compound  symmetry  method  remark  total magnetic moment [μB per formula unit]
WTiO4  P2/m, No. 10  r2SCAN+U  -  0.00
Zr2LiN3  Immm, No. 71  r²SCAN  -  0.00
Cu3HgF8  C2/m  r²SCAN  -  0.00
V3Ca5O12  P-1, No. 2  PBE+U  another spin order may be lower  1.0
Nb2Co2InSb  P-4m2  r2SCAN+rVV10  -  0.00
VO2(M1)  P21/c  r2SCAN+U+rVV10  the magnetic order is undecided  1.00
HfNaCsF6  Amm2, No. 38  HSE06  -  0.00
MoTa4S10  Cm, No. 8  r2SCAN+rVV10  the magnetic order is undecided  1.88
WHf15O32  P1, No. 1  r²SCAN  the magnetic order is undecided  2.00
Zr3GaN5  P63/mmc, No. 194  r²SCAN  -  0.00
SnBaO2  P21/c, No. 14  r²SCAN  -  0.00
α-Zr2N2S  -  HSE06  -  0.00